HfNi₂ZnSb₂ (No. 122) was studied in r2SCAN, where its mass per unit volume equals 9.27 g/cc, its cohesive energy of the solid equals 4.19 eV atom⁻¹ and its total density of states (TDOS) at E_F equals 0.035 per eV per atom.
Within PBEsol, LiGa2Al2 (I4/mmm) is found to have a mass per unit volume of 3.62 g/cc and a total density of states (TDOS) at E_F of 0.19 per eV per atom.
Ca₃(CN₂)Te₂ (No. 12) was studied in r²SCAN+rVV10, where its mass per unit volume equals 3.79 g/cc, its formation energy ΔE_cp relative to the most competing phases equals 33 meV per atom and its cohesive energy of the solid equals 5.07 eV atom⁻¹.
LuTiNbO₆ (No. 146) was studied in r2SCAN, where its mass per unit volume equals 5.77 g/cc, its formation energy ΔE_cp relative to the most competing phases equals 64 meV per atom and its cohesive energy of the solid equals 6.94 eV atom⁻¹.
CaBe15S16 (I-43m) was studied in r2SCAN, where its mass per unit volume equals 2.34 g/cc and its formation energy ΔE_cp relative to the most competing phases equals 81 meV per atom.
sodium selenide (No. 62) was studied in r²SCAN+rVV10, where its mass per unit volume equals 2.95 g/cc, its formation energy ΔE_cp relative to the most competing phases equals 23 meV per atom and its cohesive energy of the solid equals 2.89 eV atom⁻¹. In experiments on Na2Se (Fm-3m), the density is 2.62 g/cm³ (298 K) and the cohesive energy is 2.72 eV per atom (heats of formation).
CeFe₃Rh₁₂ (No. 166) was studied in r2SCAN, where its mass per unit volume equals 11.26 g/cc, its formation energy ΔE_cp relative to the most competing phases equals 56 meV per atom, its cohesive energy of the solid equals 5.40 eV atom⁻¹ and its total density of states (TDOS) at E_F equals 0.84 per eV per atom.
Within r²SCAN+rVV10, CsLiBr₂ (No. 129) is found to have a mass per unit volume of 3.85 g/cc, a formation energy ΔE_cp relative to the most competing phases of 1 meV per atom and a cohesive energy of the solid of 3.24 eV atom⁻¹.
Within r2SCAN, LuZn2 (Fd-3m) is found to have a mass per unit volume of 9.51 g/cc, a formation energy ΔE_cp relative to the most competing phases of 55 meV per atom, a cohesive energy of the solid of 2.79 eV atom⁻¹ and a total density of states (TDOS) at E_F of 0.55 per eV per atom.
Ra₃Fe₂O₇ (No. 68) was studied in r²SCAN+U, where its mass per unit volume equals 8.24 g/cc and its formation energy ΔE_cp relative to the most competing phases equals 35 meV per atom.
Within r2SCAN, PdHgPb (No. 139) is found to have a mass per unit volume of 11.94 g/cc, a formation energy ΔE_cp relative to the most competing phases of 0 meV per atom, a cohesive energy of the solid of 2.67 eV atom⁻¹ and a total density of states (TDOS) at E_F of 0.35 per eV per atom.
Within r²SCAN+rVV10, SrCaMn₄N₄ (No. 164) is found to have a mass per unit volume of 5.13 g/cc and a cohesive energy of the solid of 4.46 eV atom⁻¹.
BaGaSbO (No. 63) was studied in r2SCAN, where its mass per unit volume equals 5.95 g/cc, its formation energy ΔE_cp relative to the most competing phases equals 178 meV per atom and its cohesive energy of the solid equals 4.05 eV atom⁻¹.
Within r2SCAN, CaGd₄O₄(BO₃)₂ (No. 2) is found to have a mass per unit volume of 6.10 g/cc, a formation energy ΔE_cp relative to the most competing phases of 48 meV per atom and a cohesive energy of the solid of 6.86 eV atom⁻¹.
Within r²SCAN+rVV10, Rb₂AgSbCl₆ (No. 225) is found to have a mass per unit volume of 3.48 g/cc, a formation energy ΔE_cp relative to the most competing phases of 17 meV per atom and a cohesive energy of the solid of 3.07 eV atom⁻¹.
ScRuSi (No. 189) was studied in r2SCAN, where its mass per unit volume equals 6.28 g/cc, its formation energy ΔE_cp relative to the most competing phases equals -89 meV per atom, its cohesive energy of the solid equals 5.97 eV atom⁻¹ and its total density of states (TDOS) at E_F equals 0.21 per eV per atom.
Within r²SCAN+rVV10, monobasic lead sulfate (No. 12) is found to have a mass per unit volume of 7.16 g/cc, a formation energy ΔE_cp relative to the most competing phases of -10 meV per atom and a cohesive energy of the solid of 4.51 eV atom⁻¹. Experiment gives it a density of 6.92 g/cm³ (lanarkite, given as specific gravity).
Within r2SCAN, Cu₂SiO₄ (No. 141) is found to have a mass per unit volume of 4.94 g/cc, a formation energy ΔE_cp relative to the most competing phases of 70 meV per atom and a cohesive energy of the solid of 5.06 eV atom⁻¹.
KNiCoF₆ (No. 10) was studied in r²SCAN+U, where its mass per unit volume equals 3.72 g/cc and its formation energy ΔE_cp relative to the most competing phases equals 41 meV per atom.
Within r2SCAN, YCo (No. 166) is found to have a mass per unit volume of 5.36 g/cc, a formation energy ΔE_cp relative to the most competing phases of -20 meV per atom, a cohesive energy of the solid of 4.54 eV atom⁻¹ and a total density of states (TDOS) at E_F of 0.58 per eV per atom.
ScGeS₃ (No. 148) was studied in r²SCAN+rVV10, where its mass per unit volume equals 3.27 g/cc, its formation energy ΔE_cp relative to the most competing phases equals 48 meV per atom and its cohesive energy of the solid equals 4.74 eV atom⁻¹.
Within r2SCAN, NpO3 (R-3m) is found to have a mass per unit volume of 11.71 g/cc and a cohesive energy of the solid of 5.45 eV atom⁻¹.
Within r2SCAN, ScMoN2 (P63/mmc) is found to have a mass per unit volume of 6.63 g/cc, a cohesive energy of the solid of 5.94 eV atom⁻¹ and a total density of states (TDOS) at E_F of 0.482 per eV per atom.
Within r2SCAN, Ho5Tl3 (Pnma) is found to have a mass per unit volume of 10.52 g/cc, a formation energy ΔE_cp relative to the most competing phases of 7 meV per atom and a total density of states (TDOS) at E_F of 0.82 per eV per atom.